## I4/mmm In(101) on R-3m Pt3Te4(0001)
r2SCAN+rVV10 results
work of separation: 0.781 J/m²
shortest distance across: 3.04 Å
contact potential: -0.780 eV

## MgNi3F8 in R-3m
HSE06 hybrid DFT results
calculated least direct gap: 6.21 eV